{"compound": "Sr2CaWO6", "space_group": "I4/m, no. 87", "method": "HSE06", "net magnetic moment [μB per formula unit]": 0.00}
{"compound": "MnSn2", "space_group": "P4/mmm", "method": "v2-sregTM", "remark": "not the ground state", "net magnetic moment [μB per formula unit]": 3.62}
{"compound": "Ag2F5", "space_group": "C2/m, no. 12", "method": "r2SCANh", "net magnetic moment [μB per formula unit]": 0.00}
{"compound": "Ba2O", "space_group": "P4/nmm, no. 129", "method": "r2SCAN", "net magnetic moment [μB per formula unit]": 0.00}
{"compound": "Rh5PtNi4", "space_group": "P3m1", "method": "r2SCAN", "remark": "another spin order may be lower", "net magnetic moment [μB per formula unit]": 6.82}
{"compound": "CuPtSc2O6", "space_group": "C2/m", "method": "r2SCAN", "net magnetic moment [μB per formula unit]": 0.00}
{"compound": "Cs2NaSb", "space_group": "R3m", "method": "r2SCAN+rVV10", "net magnetic moment [μB per formula unit]": 0.00}
{"compound": "HfCuGa", "space_group": "P6_3/mmc, no. 194", "method": "r2SCAN", "net magnetic moment [μB per formula unit]": 0.00}
{"compound": "SrP2O4F4", "space_group": "C2/c, no. 15", "method": "r2SCAN+rVV10", "net magnetic moment [μB per formula unit]": 0.00}
{"compound": "Ag16Hg7RhGe8O32", "space_group": "P1, no. 1", "method": "r2SCAN", "remark": "the magnetic order is undecided", "net magnetic moment [μB per formula unit]": 1.11}
{"compound": "chromium(II) sulfide", "space_group": "P6_3/mmc, no. 194", "method": "LAK", "remark": "not the ground state", "net magnetic moment [μB per formula unit]": 4.0}
{"compound": "Mn2FeSn", "space_group": "P4/mmm", "method": "PBEsol+SOC", "remark": "other calculations of this phase find no net moment", "net magnetic moment [μB per formula unit]": 6.12}
{"compound": "ErPdSb", "space_group": "F-43m, no. 216", "method": "PBEsol", "remark": "other calculations of this phase find no net moment", "net magnetic moment [μB per formula unit]": 2.71}
{"compound": "ThSeS", "space_group": "Pnma, no. 62", "method": "HSE06", "net magnetic moment [μB per formula unit]": 0.00}
{"compound": "BiZn24Ga23O24N24", "space_group": "Cm, no. 8", "method": "r2SCAN", "net magnetic moment [μB per formula unit]": 0.00}
{"compound": "Hf2TiS6", "space_group": "Immm, no. 71", "method": "PBE", "net magnetic moment [μB per formula unit]": 0.30}